According to r2SCAN, Li₂AgPaSe₄ (lithium silver protactinium selenide) (P2/m, No. 10) has an energy above hull of 35 meV/atom, a cohesive energy of 4.04 eV/atom, a density of 6.20 g/cm³ and a formation energy with spin-orbit coupling of -1.237 eV/atom. According to r2SCAN, BaBrN₃ (P2₁/m, No. 11) has an energy above hull of 30 meV/atom, a cohesive energy of 4.49 eV/atom and a density of 4.15 g/cm³. At the r2SCAN+rVV10 level, MgHg₃Cl₈ (magnesium mercury chloride) (R3̄m, No. 166) shows an energy above hull of 32 meV/atom, a cohesive energy of 2.37 eV/atom, a density of 5.09 g/cm³ and a formation energy with spin-orbit coupling of -1.150 eV/atom. At the r2SCAN+rVV10 level, AsCl₆KPb (P312, No. 149) shows an energy above hull of 86 meV/atom, a cohesive energy of 2.99 eV/atom, a density of 3.23 g/cm³ and a formation energy with spin-orbit coupling of -1.287 eV/atom. According to r2SCAN, Zr₂FeNiSb₂ (zirconium iron nickel antimonide) (I4̄2d, No. 122) has an energy above hull of 0.0 meV/atom, a cohesive energy of 4.98 eV/atom, a density of 7.95 g/cm³ and a formation energy with spin-orbit coupling of -0.679 eV/atom. According to r2SCAN+U, Na₂NpPuCl₈ (sodium neptunium plutonium chloride) (P2/m, No. 10) has an energy above hull of 50 meV/atom and a density of 3.82 g/cm³. According to r2SCAN+rVV10, C₉H₄S₄ (C2/c, No. 15) has an energy above hull of 206 meV/atom, a cohesive energy of 5.23 eV/atom and a density of 1.77 g/cm³. According to r2SCAN+U, RbZn2NpCl8 (R-3) has an energy above hull of 47 meV/atom and a density of 3.59 g/cm³. At the r2SCAN+U level, Ca2CoReO6 (P21/c) shows an energy above hull of 0.0 meV/atom, a density of 6.06 g/cm³ and a formation energy with spin-orbit coupling of -2.429 eV/atom. At the r2SCAN+rVV10 level, C₂₀H₂₄CuN₂O₄ (P1̄, No. 2) shows an energy above hull of 136 meV/atom, a cohesive energy of 4.85 eV/atom and a density of 1.63 g/cm³. According to r2SCAN+rVV10, BrCs₂I₅Pb₂ (Amm2, No. 38) has an energy above hull of 32 meV/atom, a cohesive energy of 2.86 eV/atom, a density of 5.04 g/cm³ and a formation energy with spin-orbit coupling of -1.158 eV/atom. At the r2SCAN level, SrAg2O2 (I41/amd) shows an energy above hull of 49 meV/atom, a cohesive energy of 3.92 eV/atom and a density of 6.68 g/cm³. According to r2SCAN+rVV10, BaSrNiCu intermetallic (R3m, No. 160) has an energy above hull of 40 meV/atom, a cohesive energy of 3.29 eV/atom and a density of 4.60 g/cm³. According to r2SCAN+rVV10, CsRb2LuTe3 (C2/m) has an energy above hull of 66 meV/atom, a cohesive energy of 3.44 eV/atom, a density of 4.21 g/cm³ and a formation energy with spin-orbit coupling of -1.358 eV/atom. According to r2SCAN+rVV10, C₇H₆AgI₂NS (P2₁/c, No. 14) has an energy above hull of 174 meV/atom, a cohesive energy of 4.61 eV/atom, a density of 3.08 g/cm³ and a formation energy with spin-orbit coupling of -0.055 eV/atom. At the r2SCAN+rVV10 level, Na₃RaAs₂ (sodium radium arsenide) (Immm, No. 71) shows an energy above hull of 40 meV/atom, a cohesive energy of 2.59 eV/atom, a density of 4.40 g/cm³ and a formation energy with spin-orbit coupling of -0.730 eV/atom. According to r2SCAN, LaN (lanthanum nitride) (F4̄3m, No. 216) has an energy above hull of 93 meV/atom, a cohesive energy of 5.80 eV/atom and a density of 5.77 g/cm³. Measurements on LaN (Fm-3m) find a cohesive energy of 6.26 eV per atom and a density of 6.73 g/cm³. According to r2SCAN+rVV10, I₄LiO₁₂Pd (P1̄, No. 2) has an energy above hull of 2 meV/atom, a cohesive energy of 3.10 eV/atom, a density of 5.36 g/cm³ and a formation energy with spin-orbit coupling of -0.529 eV/atom. At the r2SCAN level, Ba3Sc2O6 (I4/mmm) shows an energy above hull of 0.0 meV/atom, a cohesive energy of 6.16 eV/atom and a density of 5.38 g/cm³. According to r2SCAN+rVV10, CaICl (Pnma) has an energy above hull of 21 meV/atom, a cohesive energy of 3.97 eV/atom, a density of 3.28 g/cm³ and a formation energy with spin-orbit coupling of -2.298 eV/atom. According to r2SCAN+U, CaCl₂CuO₂Sr (I4mm, No. 107) has an energy above hull of 7 meV/atom and a density of 4.12 g/cm³. At the r2SCAN+U level, Ac₃Cu₂MnO₉ (actinium copper manganese oxide) (P3̄m1, No. 164) shows an energy above hull of 2 meV/atom, a density of 9.18 g/cm³ and a formation energy with spin-orbit coupling of -2.560 eV/atom. At the r2SCAN+U level, FFeO₄Se (P1̄, No. 2) shows an energy above hull of 0.0 meV/atom and a density of 3.88 g/cm³. According to r2SCAN, AlNb₃O₂₄P₆ (R3, No. 146) has an energy above hull of 0.0 meV/atom, a cohesive energy of 5.94 eV/atom and a density of 3.09 g/cm³.